Simulation summary

[DFT-PBEsol] monoclinic Cu2HgGeSeTe3 (Cm): conventional cell volume = 426.6 Å³, number of atoms in the cell = 16
[DFT-r2SCAN] monoclinic Ti5N4 (C2/c): unit cell volume (36 atoms) = 377.3 Å³
[SCAN] fcc Al: conventional cell volume = 64.57 Å³, number of atoms in the cell = 4
[DFT-r2SCAN] orthorhombic ZnSiO3 (Pbca): unit cell volume (80 atoms) = 886.4 Å³, volume per atom = 11.08 Å³
[DFT-r2SCAN] tetragonal Y3Zn (P4/mmm): conventional cell volume = 113.0 Å³, number of atoms in the cell = 4
[DFT-HSE06] Ga2S2Te (I41md): unit cell volume (Z = 4) = 524.8 Å³, volume per atom = 26.24 Å³
[DFT-PBEsol] Ti2RuAl (P4/mmm): conventional cell volume (Z = 1) = 59.56 Å³
[DFT-r2SCAN] Ba6Mg2MnHfMo2O18 (Immm): unit cell volume = 797.4 Å³, number of formula units Z = 2
[PET-OMat-S (machine-learned potential)] monoclinic TaNbP2 (Cm): volume of the unit cell = 256.7 Å³, number of formula units Z = 4
[r2SCAN+D4] monoclinic PtOF2 (C2/m): unit cell volume = 194.4 Å³, number of atoms in the cell = 16
[DFT-PBEsol] orthorhombic Ga4PAs2Sb (Pmm2): unit cell volume = 186.5 Å³, number of formula units Z = 1
[DFT-r2SCAN] tetragonal Ni5Ir4 (I4/mmm): unit cell volume (Z = 2) = 221.9 Å³